DFT results

| compound | space group | functional | result |
|---|---|---|---|
| ordered GeTe0.5Se0.5 | Pmc21 | r2SCAN+rVV10 and r2SCAN | maximum longitudinal piezoelectric modulus e 2.99 C m⁻²; largest longitudinal piezoelectric charge coefficient 153 pC/N; maximum piezoelectric strain constant in shear 409 pC/N; absolute hydrostatic piezoelectric constant dh 3.8 pC/N; piezoelectric voltage constant g33 maximized over crystal orientation 90.5 mV m/N; largest electromechanical coupling k_t² 13.2 % |
| ordered Mg0.2Zn0.8S | P3m1 | r²SCAN | maximum longitudinal piezoelectric modulus e 0.24 C m⁻²; largest longitudinal piezoelectric charge coefficient 3.2 pC/N; maximum piezoelectric strain constant in shear 6.6 pC/N; absolute hydrostatic piezoelectric constant dh 0.5 pC/N; piezoelectric voltage constant g33 maximized over crystal orientation 44.2 mV m/N; largest electromechanical coupling k_t² 0.6 % |
| ZnGa2SeS3 | P1 | r²SCAN | maximum longitudinal piezoelectric modulus e 0.18 C m⁻²; largest longitudinal piezoelectric charge coefficient 1.9 pC/N; maximum piezoelectric strain constant in shear 3.0 pC/N; absolute hydrostatic piezoelectric constant dh 0.3 pC/N; piezoelectric voltage constant g33 maximized over crystal orientation 25.0 mV m/N; largest electromechanical coupling k_t² 0.4 % |
| LiCdPO4 | Pna21 | r²SCAN | maximum longitudinal piezoelectric modulus e 0.58 C m⁻²; largest longitudinal piezoelectric charge coefficient 6.1 pC/N; maximum piezoelectric strain constant in shear 12.9 pC/N; absolute hydrostatic piezoelectric constant dh 7.0 pC/N; piezoelectric voltage constant g33 maximized over crystal orientation 73.7 mV m/N; largest effective transverse piezoelectric coefficient of a clamped film 0.90 C m⁻² |
| Ba3Fe2TeO9 | P63mc | r2SCAN+U and HSE06 | maximum longitudinal piezoelectric modulus e 0.61 C m⁻²; largest longitudinal piezoelectric charge coefficient 4.6 pC/N; maximum piezoelectric strain constant in shear 10.3 pC/N; absolute hydrostatic piezoelectric constant dh 3.1 pC/N; piezoelectric voltage constant g33 maximized over crystal orientation 23.1 mV m/N; largest electromechanical coupling k_t² 1.0 % |
| Li(H2SeO3)(HSeO3) | Pc | r²SCAN | maximum longitudinal piezoelectric modulus e 0.39 C m⁻²; largest longitudinal piezoelectric charge coefficient 8.2 pC/N; maximum piezoelectric strain constant in shear 8.7 pC/N; absolute hydrostatic piezoelectric constant dh 6.6 pC/N; piezoelectric voltage constant g33 maximized over crystal orientation 134 mV m/N; largest electromechanical coupling k_t² 4.8 % |
| HgP2 | R3m | r2SCAN+rVV10 and r2SCAN | maximum longitudinal piezoelectric modulus e 0.22 C m⁻²; absolute hydrostatic piezoelectric constant dh 2.2 pC/N; largest electromechanical coupling k_t² 0.5 % |
| Hf3O3N2 | Cm | r²SCAN | maximum longitudinal piezoelectric modulus e 0.31 C m⁻²; largest longitudinal piezoelectric charge coefficient 1.7 pC/N; maximum piezoelectric strain constant in shear 3.6 pC/N; absolute hydrostatic piezoelectric constant dh 1.0 pC/N; piezoelectric voltage constant g33 maximized over crystal orientation 13.0 mV m/N; largest electromechanical coupling k_t² 0.2 % |
| δ-ZnCl2 | - | r2SCAN+rVV10 and r2SCAN | maximum longitudinal piezoelectric modulus e 0.27 C m⁻²; largest longitudinal piezoelectric charge coefficient 9.5 pC/N; maximum piezoelectric strain constant in shear 18.8 pC/N; absolute hydrostatic piezoelectric constant dh 1.2 pC/N; piezoelectric voltage constant g33 maximized over crystal orientation 181 mV m/N; largest electromechanical coupling k_t² 3.9 % |
| TeSe3O9 | Cc | r²SCAN | maximum longitudinal piezoelectric modulus e 1.27 C m⁻²; largest longitudinal piezoelectric charge coefficient 30.7 pC/N; maximum piezoelectric strain constant in shear 43.5 pC/N; absolute hydrostatic piezoelectric constant dh 31.1 pC/N; piezoelectric voltage constant g33 maximized over crystal orientation 261 mV m/N; largest electromechanical coupling k_t² 27.3 % |
| MgPdO3 | R3c | r²SCAN | maximum longitudinal piezoelectric modulus e 0.44 C m⁻²; largest longitudinal piezoelectric charge coefficient 3.4 pC/N; maximum piezoelectric strain constant in shear 5.0 pC/N; absolute hydrostatic piezoelectric constant dh 0.2 pC/N; piezoelectric voltage constant g33 maximized over crystal orientation 23.8 mV m/N; largest electromechanical coupling k_t² 0.4 % |
| CuAlSiSe4 | I-4 | r²SCAN | maximum longitudinal piezoelectric modulus e 0.09 C m⁻²; largest longitudinal piezoelectric charge coefficient 1.4 pC/N; maximum piezoelectric strain constant in shear 4.4 pC/N; absolute hydrostatic piezoelectric constant dh 0.0 pC/N; piezoelectric voltage constant g33 maximized over crystal orientation 18.2 mV m/N; largest electromechanical coupling k_t² 0.1 % |
| ZnMo2O7 | P21 | r²SCAN | maximum longitudinal piezoelectric modulus e 0.61 C m⁻²; largest longitudinal piezoelectric charge coefficient 62.8 pC/N; piezoelectric voltage constant g33 maximized over crystal orientation 537 mV m/N; largest electromechanical coupling k_t² 30.5 %; largest effective transverse piezoelectric coefficient of a clamped film 0.35 C m⁻²; maximum piezoelectric energy-harvesting figure of merit (FOM) 1.4 GPa |
| ZnAlON | Pca21 | r²SCAN | maximum longitudinal piezoelectric modulus e 0.81 C m⁻²; largest longitudinal piezoelectric charge coefficient 5.0 pC/N; maximum piezoelectric strain constant in shear 10.8 pC/N; absolute hydrostatic piezoelectric constant dh 1.7 pC/N; piezoelectric voltage constant g33 maximized over crystal orientation 55.5 mV m/N; largest electromechanical coupling k_t² 3.4 % |
| Ca3Fe2N4 | Imm2 | r2SCAN and HSE06 | maximum longitudinal piezoelectric modulus e 0.57 C m⁻²; largest longitudinal piezoelectric charge coefficient 11.1 pC/N; maximum piezoelectric strain constant in shear 21.8 pC/N; absolute hydrostatic piezoelectric constant dh 5.7 pC/N; piezoelectric voltage constant g33 maximized over crystal orientation 91.0 mV m/N; largest electromechanical coupling k_t² 2.4 % |
| MoSBr | F-43m | r²SCAN | maximum longitudinal piezoelectric modulus e 0.18 C m⁻²; largest longitudinal piezoelectric charge coefficient 2.1 pC/N; maximum piezoelectric strain constant in shear 3.6 pC/N; absolute hydrostatic piezoelectric constant dh 0.0 pC/N; piezoelectric voltage constant g33 maximized over crystal orientation 28.0 mV m/N; largest electromechanical coupling k_t² 0.4 % |